Calculated properties

When LuInO$_{3}$ (P6$_{3}$cm) (300 K) is calculated with DFT (r2SCAN), the 50% thermal conductivity accumulation frequency at 100 nm grain size is 70 cm⁻¹ and the 90% thermal conductivity accumulation frequency at 100 nm grain size is 152 cm⁻¹.
We ran r²SCAN+U on MnIn$_{2}$TiO$_{6}$ (R3) (300 K) and found that its 50% thermal conductivity accumulation frequency at 100 nm grain size is 77 cm⁻¹ and its 90% thermal conductivity accumulation frequency at 100 nm grain size is 175 cm⁻¹.
When Mn$_{11}$Pd$_{21}$ (P4/mmm) (300 K) is calculated with DFT (r2SCAN), the 50% thermal conductivity accumulation frequency at 100 nm grain size is 70 cm⁻¹ and the 90% thermal conductivity accumulation frequency at 100 nm grain size is 148 cm⁻¹.
When K$_{2}$MnTe$_{2}$ (Ibam) (300 K) is calculated with r²SCAN+rVV10, the 50% thermal conductivity accumulation frequency at 100 nm grain size is 31 cm⁻¹ and the 90% thermal conductivity accumulation frequency at 100 nm grain size is 88 cm⁻¹.